Simulation summary

[r²SCAN] cubic CoMnNiSi [F-43m, No. 216], neutral Co-site vacancy: vacancy-induced change in total magnetic moment = -1.88 μ_B
[r²SCAN] Ni2FeO4 [Fd-3m], neutral O vacancy: vacancy-induced change in total magnetic moment = -2 μ_B
[r²SCAN] trigonal AsGaO6Si [P312, No. 149], neutral O-site vacancy: vacancy-induced change in total magnetic moment = 0.00 μ_B
[r²SCAN+U] triclinic Ag11O16V4 [P1, No. 1], neutral O-site vacancy: vacancy-induced change in total magnetic moment = 0.80 μ_B